DFT results

crystal	symmetry	method	result
wurtzite cadmium selenide	P6_3mc, hexagonal	r2SCAN-L	conventional cell volume 116.6 Å³; number of formula units Z 2
Th3ScAs4	Pm-3m	DFT-PBEsol	conventional cell volume (8 atoms) 202.1 Å³
CaOS	Imm2, orthorhombic	HISS	unit cell volume 109.1 Å³; number of formula units Z 2; volume per atom 18.18 Å³
CaMo2O8Ra	P-3m1, trigonal	DFT-HSE06	unit cell volume 235.1 Å³; number of formula units Z 1; volume per atom 19.59 Å³
ZnGeF6	R-3	DFT-r2SCAN	unit cell volume (hexagonal axes, Z = 3) 283.0 Å³
CuDy2O14S2Te2	P-1, triclinic	r2SCAN+U	unit cell volume (21 atoms) 279.5 Å³; volume per atom 13.31 Å³
As4B2GaIn	P1, triclinic	DFT-PBEsol	unit-cell volume 454.9 Å³; number of formula units Z 3
B5P6Sc	Amm2, orthorhombic	GFN1-xTB (tight binding)	cell volume V (Z = 2) 368.6 Å³; volume per atom 15.36 Å³
AlIr	Pm, monoclinic	DFT-PBEsol	volume of the conventional unit cell (8 atoms) 113.1 Å³; volume per atom 14.14 Å³
Cu2InPd	F-43m, cubic	DFT-r2SCAN	unit cell volume 234.6 Å³; number of atoms in the cell 16; volume per atom 14.66 Å³
BaSr2Ti2SnO9	P3m1	DFT-PBE	volume of the conventional unit cell (Z = 1) 195.5 Å³
Al5NbTiW	P4/mmm, tetragonal	DFT-r2SCAN	cell volume 126.2 Å³; number of formula units Z 1
Pb2SSe	Pmn21	PET-OMat-S (machine-learned potential)	cell volume 229.4 Å³; number of atoms in the cell 8
Fe4GeSn3	P4/mmm, tetragonal	MACE-MPA-0 (machine-learned potential)	unit cell volume 123.7 Å³; number of formula units Z 1; volume per atom 15.47 Å³
BeZn3Te4	P-43m	PBEsol+D3(BJ)	conventional cell volume (Z = 1) 203.2 Å³
Pb2Si2Sr	P-3m1, trigonal	SCAN	volume of the unit cell (Z = 1) 145.1 Å³; volume per atom 29.01 Å³